{"formula": "WPt2", "sg": "No. 139", "xc": "r²SCAN+SOC", "N(E) within ~0.2 eV of E_F [states/eV per atom]": 0.482}
{"formula": "CuO2F", "sg": "No. 20", "case": "-2% biaxial strain in the (001) plane", "xc": "vdW-DF-C09", "N(E) within ~0.2 eV of E_F [states/eV per atom]": 0.232, "elastic strain energy [meV/atom]": 3.609, "⟨σ_∥⟩ (tension positive) [GPa]": -2.942}